Calculated properties

At the r²SCAN+rVV10 level, ordered CaTe0.2Se0.8 in No. 87 shows a Ca-projected ⟨ω_ph⟩ of 173 1/cm, a Te-projected ⟨ω_ph⟩ of 107 1/cm and a Se-projected ⟨ω_ph⟩ of 125 1/cm.
At the r²SCAN+U level, LiSrNiF6 in No. 163 shows a Li-projected ⟨ω_ph⟩ of 346 1/cm, a Sr-projected ⟨ω_ph⟩ of 133 1/cm, a Ni-projected ⟨ω_ph⟩ of 291 1/cm and a F-projected ⟨ω_ph⟩ of 277 1/cm.
At the r2SCAN meta-GGA level, RbIO2F2 in No. 29 shows a Rb-projected ⟨ω_ph⟩ of 77 1/cm, an I-projected ⟨ω_ph⟩ of 194 1/cm, an O-projected ⟨ω_ph⟩ of 404 1/cm and a F-projected ⟨ω_ph⟩ of 233 1/cm.
At the r²SCAN+U level, Co2(SeO3)F2 in No. 62 shows a Co-projected ⟨ω_ph⟩ of 208 1/cm, a Se-projected ⟨ω_ph⟩ of 263 1/cm, an O-projected ⟨ω_ph⟩ of 448 1/cm and a F-projected ⟨ω_ph⟩ of 280 1/cm.
At the r2SCAN meta-GGA level, zavaritskite (BiOF) shows a Bi-projected ⟨ω_ph⟩ of 99 1/cm, an O-projected ⟨ω_ph⟩ of 342 1/cm and a F-projected ⟨ω_ph⟩ of 189 1/cm.
According to r2SCAN meta-GGA, Sr2CuO2Cl2 in No. 139 has a Sr-projected ⟨ω_ph⟩ of 134 1/cm, a Cu-projected ⟨ω_ph⟩ of 207 1/cm, an O-projected ⟨ω_ph⟩ of 354 1/cm and a Cl-projected ⟨ω_ph⟩ of 159 1/cm.
According to r²SCAN+U, ZnCoO3 in No. 15 has a Zn-projected ⟨ω_ph⟩ of 187 1/cm, a Co-projected ⟨ω_ph⟩ of 346 1/cm and an O-projected ⟨ω_ph⟩ of 487 1/cm.
At the r2SCAN meta-GGA level, beta-SiB3 shows a Si-projected ⟨ω_ph⟩ of 346 1/cm and a B-projected ⟨ω_ph⟩ of 701 1/cm.
According to r2SCAN meta-GGA, BaCr2S4 in No. 59 has a Ba-projected ⟨ω_ph⟩ of 87 1/cm, a Cr-projected ⟨ω_ph⟩ of 232 1/cm and a S-projected ⟨ω_ph⟩ of 251 1/cm.
At the r²SCAN+U level, FeAlTiO5 in Cmc21 shows a Fe-projected ⟨ω_ph⟩ of 260 1/cm, an Al-projected ⟨ω_ph⟩ of 393 1/cm, a Ti-projected ⟨ω_ph⟩ of 336 1/cm and an O-projected ⟨ω_ph⟩ of 463 1/cm.
At the r²SCAN+rVV10 level, CsNaS in P4/nmm shows a Cs-projected ⟨ω_ph⟩ of 58 1/cm, a Na-projected ⟨ω_ph⟩ of 174 1/cm and a S-projected ⟨ω_ph⟩ of 166 1/cm.
At the r2SCAN meta-GGA level, CuAuGa4 in P4/mmm shows a Cu-projected ⟨ω_ph⟩ of 168 1/cm, an Au-projected ⟨ω_ph⟩ of 87 1/cm and a Ga-projected ⟨ω_ph⟩ of 137 1/cm.